First-principles data

## NaLiCd3O4 (Cm, no. 8)
DFT-PBEsol results
remark: without LO-TO splitting
highest phonon wavenumber at q = 0 (without LO–TO splitting): 533 cm^-1

## ZnSnN2 (R-3m, no. 166)
DFT-HSE06 results
volume per atom: 11.2 Å³/atom

## CuPdO3 (Cmmm, no. 65)
r2SCAN+U results
n(Cu 3d) per atom summed over filled states: 9.2
occupied Cu 3d band centre relative to the VBM: -4.21 eV
n(Pd 4d) per atom summed over filled states: 7.9
occupied Pd 4d band centre relative to the VBM: -4.44 eV
n(O 2p) per atom summed over filled states: 4.9
occupied O 2p band centre relative to the VBM: -4.11 eV

## CaPd2SnSi (I4mm, no. 107)
PBEsol+DMFT results
largest long-lived d-shell local moment in the paramagnetic state: 0.014 μB
largest equal-time local magnetic moment of any d shell: 0.684 μB
ratio of the quasiparticle effective mass to the band mass: 1.010

## Hg2CdZnTe4 (P-42m), temperature: 300
r2SCAN+rVV10 results
max. principal κL (300 K, BTE, r2SCAN): 0.99 W/(m·K)
average lattice thermal conductivity κL at 300 K without isotope scattering (Boltzmann transport equation, r2SCAN): 0.88 W/(m·K)
Γ_4ph/Γ_total of heat-carrying phonons (r2SCAN+vdW, 300 K): 38 %
mean free path above which phonons carry half of the heat at 300 K (Boltzmann transport, r²SCAN): 9.7 nm
κ_lat along the a axis at 300 K from the phonon Boltzmann equation in r2SCAN: 0.99 W/(m·K)
κph(300 K) parallel to b from the Peierls–Boltzmann equation at the r²SCAN level: 0.99 W/(m·K)

## TlIn3H4Se4 (P1, no. 1)
r2SCAN+D3(BJ) results
mass per unit volume: 4.832 g cm⁻³
average nearest-neighbor distance: 2.008 angstrom
lattice parameter a: 4.050 angstrom
b: 7.018 angstrom
c-axis lattice parameter: 11.20 angstrom
average first-shell bond length around the Se site: 2.699 angstrom

## MnPdAs (P-62m, no. 189)
DFT-r2SCAN results
volume per atom: 16.1 Å³/atom

## MgPd2Pt (Fm-3m, no. 225)
DFT-r2SCAN results
unscreened Drude plasma frequency ħω_p: 2.59 eV
solar-weighted absorptance of an optically thick sample: 40 %
daylight transmission at 10 nm thickness: 19 %
average interband ε₂ between 800 and 2500 nm: 41